{"compound": "Al2Sr3Ge4", "space_group": "No. 12", "system": "neutral strontium monovacancy, Wyckoff position 4i (0.4, 0, 0.31), Sr-rich limit", "method": "r²SCAN", "formation energy without structural relaxation [eV]": 2.80, "ΔM_tot [μB]": 0.0}
{"compound": "Fe4YGe2", "space_group": "No. 136", "system": "neutral germanium monovacancy, in the germanium-rich limit", "method": "r²SCAN", "formation energy without structural relaxation [eV]": 2.69, "ΔM_tot [μB]": 1.3}
{"compound": "In8CoY2", "space_group": "No. 123", "system": "neutral yttrium monovacancy, in the yttrium-rich limit", "method": "r²SCAN", "formation energy without structural relaxation [eV]": 2.60, "ΔM_tot [μB]": 0.2}
{"compound": "A15 RhNb3", "system": "neutral rhodium monovacancy, in the rhodium-rich limit", "method": "r²SCAN", "formation energy without structural relaxation [eV]": 4.74, "ΔM_tot [μB]": 0.0}